Simulation summary

Formula & Symmetry & System & Method & Remark & Seebeck coefficient at 900 K (doping 1e+18 per cm³) [μV/K] & Seebeck coefficient at 900 K (doping 1e+19 per cm³) [μV/K] & Seebeck coefficient at 900 K (doping 1e+20 per cm³) [μV/K] & Seebeck coefficient at 900 K (doping 1e+21 per cm³) [μV/K] \\
\hline
barium hexafluoroantimonate & P-1 & holes in the valence band & HSE06 + SOC & The holes are so heavy that they may hop rather than move in bands, which the calculation assumes & 919 & 721 & 523 & 325 \\
InTeBr & P2$_{1}$/c & holes in the valence band & r²SCAN + SOC & - & 645 & 448 & 258 & 109 \\
cadmium selenate & Pmn2$_{1}$ & holes in the valence band & HSE06 + SOC & - & 899 & 701 & 502 & 304 \\